r²SCAN run on Ni3TlBiS2 (R-3m, rhombohedral) finished: bulk elastic modulus = 77 GPa
r2SCAN+U run on Mg3Fe4V6O24 (P-1, triclinic) finished: VB1–VB2 splitting in the spin channel of the VBM = 0.03 eV